DFT results

Crystal	Space group	Case	Functional	Remark	ω_max(Γ) [cm^-1]
monoclinic AgMnF₄	P2₁/c	-	r2SCAN+U	without LO-TO splitting	591
trigonal GaAl₂As₃	P3m1	+2% (10-10) biaxial strain	r2SCAN meta-GGA	without LO-TO splitting	365
orthorhombic In₂SiO₅	Pnnm	-	r2SCAN meta-GGA	without LO-TO splitting	995
trigonal BaZnOSe	P3m1	-	r2SCAN meta-GGA	without LO-TO splitting	530
Nd2InNO3	I4mm	-	MACE-MPA-0 (machine-learned potential)	without LO-TO splitting	616
HfNbSi2CGe3	Cm	-	DFT (PBEsol)	without LO-TO splitting	626
ScIn3Se6	R3	-	DFT (PBEsol)	without LO-TO splitting	229
tetragonal Mn₂C	I4/mcm	-	PET-OMat-S (machine-learned potential)	without LO-TO splitting	506